Ge1 O3 Ti1 (No. 148) was studied in r2SCAN+U+rVV10, where its m_e* equals 2.10 m0. Within r²SCAN, SrMgO4 (C2) (+1.5% biaxial strain in the (100) plane, other dimensions held) is found to have a m_e* of 1.41 m0. Cl2 Cs3 F1 (No. 164) was studied in TASK, where its m_e* equals 0.64 m0. Within r²SCAN, S1 Te2 Zn3 (No. 156) ([1-100] axis strained uniaxially by +1%) is found to have a m_e* of 0.17 m0. Within r2SCAN+rVV10, Fe1 Na1 S2 (No. 12) is found to have a m_e* of 5.40 m0. At1 Li2 Na3 O6 (No. 12) was studied in r²SCAN, where its m_e* equals 0.71 m0. Li1 Rb1 S2 Sn1 (No. 12) was studied in r2SCAN+rVV10, where its m_e* equals 0.35 m0. AgCrF4 (Cmmm) was studied in r2SCAN+U, where its m_e* equals 1.30 m0.